Crystal; Symmetry; Case; Theory; Remark; Result
nickel monosilicide; Pmmn; dilute Ga dopant; DFT-r2SCAN; it replaces Si; "ΔH_sol at saturation 0.24 eV; ΔV 2.2 Å³ per solute atom"
Pd2NiSn; P4/mmm; -; SevenNet-l3i5 (machine-learned potential); without LO-TO splitting; highest phonon wavenumber at q = 0 (without LO–TO splitting) 207 cm⁻¹
SrPuO2I; P21/m; -; r2SCAN+rVV10; -; ΔE_f -2.90 eV per atom
LaPtIn3; I4mm; +2% (001) biaxial strain; DFT-PBEsol; -; atomic volume 24.3 A^3/atom
CsSnCO3F; P-6m2; -; DFT-HSE06; -; computed energy gap 3.67 eV
Y2ScAlO; P4/mmm; -; DFT-r2SCAN; -; ΔE_f -1.50 eV per atom
Na2Se5; C2/m; -; MGGAC; -; electron band mass 0.34 m0
RbSrBeCl5; C2/c; -; DFT-HSE06; -; "computed direct gap E_g^dir 6.81 eV; computed band gap including spin-orbit coupling 6.77 eV"
NaMgPSO3·9H2O; P21; -; r2SCAN+rVV10; -; "stiffness coefficient c44 12.7 GPa; stiffness coefficient c55 12.1 GPa; stiffness coefficient c66 9.8 GPa; stiffness coefficient c15 -1.5 GPa; stiffness coefficient c25 1.8 GPa; stiffness coefficient c35 2.4 GPa"
La2SiP4; P21/m; -; DFT-r2SCAN; -; ΔE_f -1.05 eV per atom
ScNi2In2; P4/nmm; -; DFT-r2SCAN; -; "ε_1 at 633 nm -2.4; imaginary part of the dielectric function at 633 nm 20"
Hf6ON2; P-31m; -; DFT-r2SCAN; -; "stiffness coefficient c11 339 GPa; stiffness coefficient c12 116 GPa; stiffness coefficient c13 110 GPa; stiffness coefficient c33 351 GPa; stiffness coefficient c44 107 GPa; stiffness coefficient c15 -12.1 GPa"
NbSn; P213; -; WC; -; density of states within about 0.2 eV of the Fermi energy 0.504 states/eV per atom
Ba2ZnSc(BO3)3; P-1; conduction electrons; HSE06+SOC; -; "300 K Seebeck coefficient when doped to 1e+18 carriers per cubic centimeter -429 μV K⁻¹; 300 K Seebeck coefficient when doped to 1e+19 carriers per cubic centimeter -237 μV K⁻¹; 300 K Seebeck coefficient when doped to 1e+20 carriers per cubic centimeter -87 μV K⁻¹; 300 K Seebeck coefficient when doped to 1e+21 carriers per cubic centimeter -7 μV K⁻¹"
HgIn4P4S; R3m; at 300 K; r2SCAN+rVV10; -; "median mean free path of heat carriers 27 nm; median heat-carrier speed 1.8 km/s; thermal-conductivity-weighted median phonon lifetime 16 ps"
Fe3InO6; Pc; -; DFT-HSE06; -; "largest atomic magnetic moment 3.96 μ_B; magnetization 0.00 T; energy by which FM order is favored over the best competing order -189 meV per magnetic atom"
CoAl2Si; P63/mmc; -; SevenNet-l3i5 (machine-learned potential); doubtful: the cell is unstable against strain in DFT; "polycrystalline shear modulus in the Voigt-Reuss-Hill approximation 54.58 GPa; Hill-averaged Young's modulus 145.1 GPa; stiffness matrix element C11 245.5 GPa; stiffness matrix element C12 125.8 GPa; stiffness matrix element C13 81.80 GPa; stiffness matrix element C33 217.6 GPa"
Fe6Co; C2/m; -; DFT-r2SCAN; -; crystallographic density D_x 8.07 g/cm^3
Zr3Pt12Ga; P4/mmm; -; DFT-r2SCAN; -; resistivity × MFP, worst axis 41.1 ×10⁻¹⁶ Ω m²
Bi4As3S; Pm; -; r2SCAN+rVV10; -; ΔE_f -0.06 eV per atom
Eu on CdS(0001); -; -; r2SCAN with HSE06 band edges; "this method failed a lab check: a barrier's change between two contacts on one III–V crystal; this method failed a lab check: a barrier's change between two nitrides or other such compounds on Si or Ge"; "Schottky barrier height for electrons -0.24 eV; Schottky barrier height for holes 2.41 eV"
double perovskite Ba2ScTaO6; Fm-3m; Sc on Ta's site, in the growth that favours it most; r2SCAN with HSE06 band edges; further charges may be stable; "E_f(q = 0, E_F = E_VBM) 2.13 eV; E_f(q = -1, E_F = E_VBM) 2.46 eV; E_f(q = -2, E_F = E_VBM) 3.36 eV"
YMoN3; Cmcm; temperature: 300 K; DFT-r2SCAN; -; "median speed of the phonons responsible for heat conduction along the hardest heat-flow direction 2.5 km/s; median lifetime of the phonons responsible for heat conduction along the hardest heat-flow direction 15 ps"
Ti2VSi6; C222; -; DFT-r2SCAN; -; mean interband ε″ (800–2500 nm) 26